Computed values

* Mg2Ir in I4/mcm: r2SCAN meta-GGA resistivity times mean free path along worst axis 16.9 ×10⁻¹⁶ Ω m²
* ScAgIn$_{2}$ in Fm$\bar{3}$m: rSCAN calculated band gap 0.00 eV
* PtGa2Cl8 in C2/m: r²SCAN+rVV10 nearest neighbours (Ga–Cl) 2.11 Å, nearest neighbours (Pt–Cl) 2.31 Å
* PuCI in C2/m: r²SCAN+rVV10 (remark: One compound that might be among its lowest competing phases, Pu7C3I10 (structure by analogy, space group P-1, with 40 atoms in its primitive cell), went uncalculated, so the energy above the hull may be too low) energy above hull 0.0 meV/atom